First-principles data

Calculations on Zr3O (R32) with r2SCAN yield a (s11 + s12) at T = 0 K of 3.91 1/TPa, a s13(0 K) of -1.47 1/TPa and a s33(0 K) of 5.33 1/TPa.